First-principles data

RbHfF5 in Cmce, Va_F, site 16g at 0.14 0.21 0.29 by DD-RSH-CAM → (1+/0) CTL above the VBM 10.70 eV, (1+/0) CTL below the CBM 2.50 eV, (0/1-) CTL above the VBM 10.98 eV, (0/1-) CTL below the CBM 2.21 eV
Pd6CuAs in I4/mmm by optPBE-vdW (remark: doubtful: it includes the strain energy of another functional's geometry) → formation energy -0.14 eV per atom
Mg2Rh in I4/mmm by DFT-r2SCAN → bulk modulus B 72 GPa
Ce2MgSi2 in P4/mbm by DFT-r2SCAN → formation energy -0.67 eV per atom
Pd15AuIn4 in P4/mmm, neutral Au_In (site 2 of 2), 40-atom cell by DFT-PBEsol → electronic DOS in a window of about ±0.4 eV centered on the Fermi energy 0.884 states/eV per atom
PrRh2B2C in I4/mmm by DFT-r2SCAN → atomic volume 12.8 Å³/atom
Ba2SiGeO6 in P21 by DFT-HSE06 (remark: doubtful: it includes the strain energy of another functional's geometry) → formation energy -2.72 eV per atom
Mg3NiPt2In3 in P-62m by DFT-r2SCAN → ε_2 at 0.5 eV excluding the intraband (Drude) term 89, ε_2 at 0.75 eV excluding the intraband (Drude) term 50, ε_2 at 1 eV excluding the intraband (Drude) term 40, ε_2 at 1.25 eV excluding the intraband (Drude) term 41, ε_2 at 1.5 eV excluding the intraband (Drude) term 30, ε_2 at 2 eV excluding the intraband (Drude) term 17
cubic Ca(110)/orthorhombic BaSiN2(010) by r2SCAN+rVV10 with HSE06 band edges (remark: this method failed a lab check: a barrier's change between two metals on one substrate) → Schottky barrier height for electrons 1.31 eV, Schottky barrier height for holes 2.83 eV
KLiZnO2 in C2/m by DFT-r2SCAN → maximum phonon frequency 648 1/cm, highest LO phonon frequency at Γ 648 1/cm, arithmetic mean of the phonon frequencies 307 1/cm, θ_D (from mean phonon frequency) 589 K, width of the widest forbidden frequency range between phonon bands 18 1/cm, ZPE 57.1 meV atom⁻¹
Na3Sc3SnO8 in R-3m by DFT-r2SCAN → average electron effective mass 0.55 m₀
ordered GaSb0.2As0.8 in I-4 by DFT-HSE06 → formation energy -0.41 eV per atom
ordered Fe3Sn0.5Si0.5 in P4/mmm, spins alternating (100) planes by DFT-r2SCAN → magnetic moment per atom 0.06 μB per atom
Si2H2S3 in P-421c by r2SCAN+rVV10 → shear modulus 9 GPa, Young's modulus E 22 GPa
BeHgZn2Te4 in R3m by DFT-r2SCAN → average electron effective mass 0.10 m₀
Nb3Se2 in I4/mmm by vdW-DF-cx → formation energy -0.63 eV per atom
Zr5Sn3 (10-11) surface in P63/mcm, top layer a half layer of Zr, then Sn by DFT-r2SCAN → surface energy 1.73 J m-2
Zr6GeBi2 in P-6 by PET-MAD-S 1.6 (machine-learned potential) → Voigt–Reuss–Hill shear modulus 41.22 GPa, polycrystalline Young's modulus (Hill) 109.3 GPa, single-crystal elastic constant C11 154.4 GPa, single-crystal elastic constant C12 77.69 GPa, single-crystal elastic constant C13 86.59 GPa, single-crystal elastic constant C33 131.3 GPa
antifluorite potassium telluride, Ba_K, in the growth that favours it most by r2SCAN+rVV10 with HSE06 band edges → formation energy with the Fermi level at midgap -0.48 eV
chalcopyrite cadmium tin phosphide by SevenNet-0 (machine-learned potential) → atomic volume 26.3 Å³/atom
PtNi2Si4 (11-20) surface in R-3m, 9.2 Å film by HSE03 → work function 4.95 eV
HfPdZn4 in P4/mmm by DFT-HSE06 (remark: doubtful: it includes the strain energy of another functional's geometry) → formation energy -0.30 eV per atom
Al3GaGeO8 in Cm by SevenNet-l3i5 (machine-learned potential) → bulk modulus B 163 GPa
potassium phosphide in P63/mmc by r2SCAN+rVV10 shifted to the HSE06 gap → n_∞ 2.45, ε_∞ 6.01, refractive index n (λ = 589 nm) 2.92, zero-frequency electronic birefringence Δn(0) 0.170, birefringence Δn at 589 nm 0.106, energy at which direct absorption first reaches 1 per micrometre 1.02 eV
V5Ru6Pd in Immm by DFT-r2SCAN → V_zz(Pd) 1.41 ×10²¹ V/m², palladium electric field gradient (EFG) asymmetry parameter 0.74, magnitude of the Pd quadrupole coupling constant 22.5 MHz, highest Pd NQR frequency 6.21 MHz
Mg2NbRh2 in Cmmm by DFT-r2SCAN → plasma frequency 4.69 eV, v_F,rms 5.01 ×10⁵ m/s, product of resistivity and mean free path 12.6 ×10⁻¹⁶ Ω m², lowest plasma frequency ω_p 4.23 eV, max. plasma freq. 5.29 eV, ρ_0λ along the best axis 11.2 ×10⁻¹⁶ Ω m²
Rb2HgSiSe4 in I-42m, on the lattice of K2HgSiSe4 by DFT-HSE06 → minimum optical phonon frequency ω_min at the Γ point (imaginary modes negative) 38.86 1/cm
Ba3Ga5 in Cmcm by DFT-r2SCAN → atomic volume 29.1 Å³/atom
Na8Si7O18 in R-3m by DFT-r2SCAN → magnetic moment per atom 0.00 μB per atom
V12CoAl3 (001) surface in Pmmm, top layer a half layer of V, then V2Al and, on the other side, top layer a half layer of V, then V2Al and V by DFT-r2SCAN → averaged surface energy E_surf 2.39 J m-2, average isotropic surface stress (positive = tensile) 1.2 N/m
MnPt2Au in P4/mmm by r2SCAN + spin-orbit coupling → Au orbital moment for magnetization along the c axis 0.017 μB, orbital moment per Au atom (M ∥ a) 0.016 μB
rhombohedral MgTiO3(0001)/rhombohedral KLaS2(0001) interface by r2SCAN+rVV10 → work of separation per unit area 0.89 J m-2, d_min (film–substrate) 2.46 Å, dipole-induced potential shift at the interface 1.93 eV